With r2SCAN, we obtain for Nb3RuIr2 [Cmmm] an absorptive part of the interband relative permittivity at 3 eV of 25 and an absorptive part of the interband relative permittivity at 5 eV of 15.
Calculations on double perovskite EuSr2SbO6 with r2SCAN yield an elastic modulus c46 of -4.5 GPa.
With r²SCAN+rVV10, we obtain for amorphous Si53Al47 oxynitride with 18% N (remark: a learned potential made the glass) a mass density of 2.801 g/cc, a Young's modulus of 131.710 GPa, a ⟨CN_cation⟩ of 4.168, an average bond length d_avg of 1.735 Å and a ΔEf of -2.661 eV/atom.
With r²SCAN with HSE06 band edges, we obtain for V_Y in CuY3GeSe7 [P6_3, hexagonal] (in the growth regime where the defect forms most readily) (remark: further charges may be stable) a midgap formation energy of 1.71 eV.
With PBEsol, we obtain for CaSrBa4O6 [C2/m, monoclinic] a formation enthalpy of -2.69 eV/atom.
Calculations on the (001) surface of NiZnAs [P4/nmm] (11.0 Å film) with SevenNet-l3i5 (machine-learned potential) yield an E_surf of 0.45 J/m2.
Calculations on HfAg3NaTe4 [P-43m, cubic] with HSE06 yield a theoretical minimum vertical band gap of 2.996 eV and a directionally averaged hole effective mass (harmonic mean) of 0.513 m_e.
Calculations on tetragonal InTlSe2 [I4/mcm, tetragonal] with PBE0 yield a theoretical bandgap of 1.85 eV. When it is measured, the band gap is 1.21 eV (single crystal, indirect).
With r²SCAN+U, we obtain for Ni3PaB4O12 [C2, monoclinic] a theoretical band gap of the insulating spin channel of 2.50 eV.
With r2SCAN, we obtain for GaNi5 [Cmmm, orthorhombic] a theoretical bandgap of 0.00 eV.
With r2SCAN, we obtain for Al2TaTi [P4/mmm, tetragonal] an Al–Al nearest-neighbor distance of 2.82 Å and a Ti–Ta nearest-neighbor distance of 2.82 Å.
With SevenNet-0 (machine-learned potential), we obtain for Ba2SrZr3O9 [Pmm2] a formation enthalpy of -3.25 eV/atom.